compound  symmetry  theory  remark  result
Ni5O8  R-3m  r2SCAN+U+rVV10  -  unit cell volume (hexagonal axes, 39 atoms) 394.3 Å³
CrMnCo4Al2  #123  PBEsol  -  unit cell volume (Z = 1) 89.31 Å³
CaCdZn2Te4  #160  r2SCAN+D3(BJ)-ATM  -  unit cell volume (hexagonal axes, 24 atoms) 796.0 Å³
Ba2LuO3(O2)  #31  r2SCAN  -  unit cell volume 271.4 Å³; number of atoms in the cell 16; volume per atom 16.96 Å³
Ac2NiH6  P21/m  r2SCAN  -  unit cell volume (18 atoms) 254.3 Å³
CaAgAl4  #63  r2SCAN  -  unit cell volume 464.6 Å³; number of formula units Z 4
LuZrNbAl  #25  PET-MAD-S 1.6 (machine-learned potential)  -  unit cell volume 83.95 Å³; number of formula units Z 1
Zr3TeS3Se2  #8  r2SCAN+rVV10  -  unit cell volume (18 atoms) 461.9 Å³
DyIrSi3  #107  r2SCAN  doubtful: the cells may be in different spin or electronic states, so their differences needn't come from the stated change  unit cell volume 171.3 Å³; number of atoms in the cell 10
TaAl8  #139  r2SCAN  -  unit cell volume (Z = 2) 288.4 Å³
Rb3Bi  P63/m  r2SCAN  -  unit cell volume 493.1 Å³; number of formula units Z 2; volume per atom 61.64 Å³
CsTaF6  #225  TM  -  unit cell volume 932.3 Å³; number of formula units Z 4
Rb2CrI2Cl2  #64  r2SCAN+rVV10  -  unit cell volume (Z = 4) 926.2 Å³
wurtzite MgS  #186  PET-MAD-S 1.6 (machine-learned potential)  -  unit cell volume 90.86 Å³; number of atoms in the cell 4; volume per atom 22.71 Å³
rock-salt SnSe  Fm-3m  PET-MAD-S 1.6 (machine-learned potential)  -  unit cell volume (8 atoms) 219.2 Å³
MgAl5  C2/m  r2SCAN  -  unit cell volume (Z = 2) 202.5 Å³
MgCd4Se2Te3  #119  MS-B86bl  -  unit cell volume 649.2 Å³; number of formula units Z 2; volume per atom 32.46 Å³
Pb7BeTi12O32  #8  HSE06+D3  -  unit cell volume 1374 Å³; number of formula units Z 2; volume per atom 13.21 Å³
Sc4As3Se  Cmmm  PBEsol  -  unit cell volume 316.2 Å³; number of formula units Z 2; volume per atom 19.76 Å³
MoSCl3  #15  r2SCAN+U+rVV10  -  unit cell volume 958.8 Å³; number of atoms in the cell 40
ScIrCoAl  #119  LDA  -  unit cell volume (8 atoms) 108.8 Å³; volume per atom 13.60 Å³
KAcTeSe  #160  r2SCAN+rVV10  -  unit cell volume (hexagonal axes, 12 atoms) 446.5 Å³
Ga4Al2N5As  #8  PBEsol  -  unit cell volume 304.3 Å³; number of formula units Z 2
BiSbSi2O7  #5  TPSS  -  unit cell volume (Z = 2) 303.5 Å³
Mn2Be4C3  #164  r2SCAN+rVV10  -  unit cell volume 74.70 Å³; number of formula units Z 1
V3O4  P1  r2SCAN+U  -  unit cell volume 74.20 Å³; number of atoms in the cell 7
W3Mo  #65  EAM (force field)  -  unit cell volume 254.1 Å³; number of formula units Z 4
B2 NiMn  #221  r2SCAN  -  unit cell volume (Z = 1) 24.89 Å³; volume per atom 12.45 Å³
Cu2Ag4ZnO8  #139  PBEsol  -  unit cell volume 424.4 Å³; number of formula units Z 2
RbMgInBr6  #149  HSE06  -  unit cell volume (Z = 1) 326.9 Å³
BiSc3S6  #15  r2SCAN+rVV10  -  unit cell volume 918.4 Å³; number of atoms in the cell 40
TaVC2  #160  PET-OMat-S (machine-learned potential)  -  unit cell volume (hexagonal axes, 12 atoms) 154.1 Å³; volume per atom 12.85 Å³